With DFT-r2SCAN, we obtain for LaSc2Mg in P4mm a free-carrier plasma frequency of 2.89 eV, a root-mean-square Fermi velocity of 3.31 ×10⁵ m/s, a ρ0 × λ of 20.8 ×10⁻¹⁶ Ω m², a lowest plasma frequency ωp of 1.63 eV, an ωp,max of 3.35 eV and a best-axis ρλ of 15.8 ×10⁻¹⁶ Ω m².

Calculations on Zr(NH3)F4 in P-1 with r²SCAN+rVV10 yield a Zr 4d PDOS per atom integrated over occupied states of 1.5, an occupied Zr 4d band centre relative to the VBM of -3.68 eV, a N 2p PDOS per atom integrated over occupied states of 4.3, an occupied N 2p band centre relative to the VBM of -3.28 eV, a H 1s PDOS per atom integrated over occupied states of 0.4 and an occupied H 1s band centre relative to the VBM of -4.74 eV.

With r²SCAN+rVV10, we obtain for C6H6B2O4F2 in P-1 a mean Bader effective charge QB of C of -0.04 e, a mean Bader effective charge QB of H of 0.46 e, a mean Bader effective charge QB of B of 2.31 e, a mean Bader effective charge QB of O of -1.44 e and a mean Bader effective charge QB of F of -0.70 e.

With r²SCAN+rVV10, we obtain for Cd3MnS4 in P-43m a zz component of the Cd electric-field-gradient tensor in its principal axis system of 1.89 ×10²¹ V/m², an asymmetry parameter η of the Cd EFG tensor of 0.00, a zz component of the Mn electric-field-gradient tensor in its principal axis system of 0.016 ×10²¹ V/m², an asymmetry parameter η of the Mn EFG tensor of 0.00, a modulus of the manganese nuclear quadrupole coupling e²Qq/h of 0.129 MHz and a Mn NQR frequency ν_NQR (highest line) of 0.039 MHz.

Calculations on HfCoNiSn in F-43m with DFT-r2SCAN yield a bulk modulus K of 160 GPa.

With PBEsol + SOC, we obtain for Pt5InAs in P4/mmm a transition temperature Tc calculated with μ* set to 0.10 of 0.00 K and a transition temperature Tc calculated with μ* set to 0.16 of 0.00 K.

Calculations on ruthenium monoboride in P6_3/mmc with DFT-r2SCAN yield an orbital-resolved DOS at EF for Ru 4d (eV⁻¹ per Ru atom) of 0.40 and an orbital-resolved DOS at EF for B 2p (eV⁻¹ per B atom) of 0.044.

With r²SCAN+DMFT at 600 K with no U on the anions, we obtain for NiO in Fm-3m (double counting: following, bands: r2scan, kelvin: 600) a share of the density of states projected onto magnetic ions at the poorer gap edge in dynamical mean-field theory (0 if there is no gap or a wide band sets it) of 0.00 %.

With r²SCAN+D3(BJ), we obtain for C2H6Cl5TaTe in Cmc21 (at 3 GPa) a computed band gap Eg of 1.88 eV.

With r²SCAN shifted to the HSE06 gap, we obtain for PbO2 in I41/amd a RI (long-wavelength limit) of 2.39, an ion-clamped dielectric constant of 5.72, a 589 nm refractive index of 2.76, a long-wavelength birefringence of 0.045, a birefringence at 589 nm of 0.410 and an E_onset (direct absorption, α = 1/μm) of 1.60 eV. As measured, PbO2 (P42/mnm) has a refractive index of 2.3 (at 589 nm). As measured, PbO2 (plattnerite, P42/mnm) has a size of the birefringence of 0.005 (at 589 nm). As measured, PbO2 (rutile type, P42/mnm) has an electronic permittivity of 6.76 (from n squared).

Calculations on V4WRu3 in Pmmm with DFT-r2SCAN yield a single-crystal elastic constant C11 of 426 GPa, a single-crystal elastic constant C12 of 185 GPa, a single-crystal elastic constant C13 of 174 GPa, a single-crystal elastic constant C22 of 408 GPa, a single-crystal elastic constant C23 of 192 GPa and a single-crystal elastic constant C33 of 412 GPa.

Calculations on Ti5Ga11 in P4mm with DFT-r2SCAN yield a mean imaginary part of the interband dielectric function from 800 to 2500 nm of 34.